Simulation summary

BaCaPtAl in R3m, #160
functional: r²SCAN+rVV10
exfoliation energy: 39.1 meV/Å²
exfoliation energy: 157 meV/atom
exfoliation energy from a better stacking: 40.0 meV/Å²
layer states at Fermi level: 0.88 per eV per atom
layer step in vacuum level: 0.19 eV

Pb3TiO5 in Pmm2, #25
functional: r²SCAN+rVV10
exfoliation energy: 59.4 meV/Å²

PdInTe4 in C2/m
functional: r²SCAN+rVV10
exfoliation energy: 32.3 meV/Å²
exfoliation energy: 163 meV/atom
exfoliation energy without relaxing the layer: 45.1 meV/Å²
exfoliation energy from a better stacking: 36.3 meV/Å²
layer states at Fermi level: 0.22 per eV per atom

B2C17N5 in Cm
functional: r²SCAN+rVV10
exfoliation energy: 78.7 meV/Å²
exfoliation energy without the dispersion term: 58.9 meV/Å²